Computed values

Crystal & Space group & System & Method & Cell volume per atom [Å3/atom] \\
\hline
Co3In6Al3Ge & No. 194 & - & GGA-PBE & 18 \\
ordered AlSb0.75As0.25 & No. 215 & - & GGA-PBEsol & 28 \\
Hf2CN & No. 160 & - & GGA-PBEsol & 15 \\
CaB2C2 & No. 140 & spin polarisation off & r²SCAN & 11 \\